DFT results

crystal	symmetry	experimental value	functional	heat capacity at constant pressure at 300 K by a learned potential [J/(mol K)]
Ni₂ScLiH₆	Fm3̄m	-	PET-OMat, quasi-harmonic to first order, at constant pressure (on a structure that the potential relaxed and DFT didn't)	145
TiHfC₂	R3̄m	-	PET-OMAD, quasi-harmonic to first order, at constant pressure (on a structure that the potential relaxed and DFT didn't)	74.4
BeB2C2	P212121	-	a learned potential, quasi-harmonic to first order, at constant pressure, on a structure that the potential relaxed and DFT didn't	55.5
CaWO₄ (calcium tungstate)	P2/c	CaWO4 (scheelite, I41/a): heat capacity = 116 J/(mol K) (292 to 323 K)	a learned potential, quasi-harmonic to first order, at constant pressure, on a structure that the potential relaxed and DFT didn't	112.8
AgCd	Pnma	-	PET-OMat, quasi-harmonic to first order, at constant pressure (on a structure that the potential relaxed and DFT didn't)	53.2
Ce₃Te₄	I4̄3d	-	a learned potential, quasi-harmonic to first order, at constant pressure, on a structure that the potential relaxed and DFT didn't	175.0
Tc₂LaSi₂	I4/mmm	-	a learned potential, quasi-harmonic to first order, at constant pressure, on a structure that the potential relaxed and DFT didn't	113.0
KPd3TlS2	R-3m	-	PET-OMAD, quasi-harmonic to first order, at constant pressure (on a structure that the potential relaxed and DFT didn't)	169.4
LuIr2In	Fm-3m	-	a learned potential, quasi-harmonic to first order, at constant pressure, on a structure that the potential relaxed and DFT didn't	97.6
Al₃Ga₄Ni₃	Im3̄m	-	a learned potential, quasi-harmonic to first order, at constant pressure, on a structure that the potential relaxed and DFT didn't	235
Pd₄LaGe₁₂	Im3̄	-	a learned potential, quasi-harmonic to first order, at constant pressure, on a structure that the potential relaxed and DFT didn't	408
Sn₂MgF₆	P2₁/c	-	a learned potential, quasi-harmonic to first order, at constant pressure, on a structure that the potential relaxed and DFT didn't	195.3
ZnLi₄P₂	R3m	-	a learned potential, quasi-harmonic to first order, at constant pressure, on a structure that the potential relaxed and DFT didn't	153.3
AlHo₂Si₂	P4/mbm	-	a learned potential, quasi-harmonic to first order, at constant pressure, on a structure that the potential relaxed and DFT didn't	115.5
Li2MnZr2Br12	P-31m	-	a learned potential, quasi-harmonic to first order, at constant pressure, on a structure that the potential relaxed and DFT didn't	425
niobium tin carbide MAX phase (Nb2SnC)	P6₃/mmc	-	PET-OMAD, quasi-harmonic to first order, at constant pressure (on a structure that the potential relaxed and DFT didn't)	85.2
Li2UF6	P321	-	PET-OMat, quasi-harmonic to first order, at constant pressure (on a structure that the potential relaxed and DFT didn't)	209.7
Ca₃NaN	P6₃/mmc	-	a learned potential, quasi-harmonic to first order, at constant pressure, on a structure that the potential relaxed and DFT didn't	116.0
SnAuNa	Pnma	-	a learned potential, quasi-harmonic to first order, at constant pressure, on a structure that the potential relaxed and DFT didn't	74.4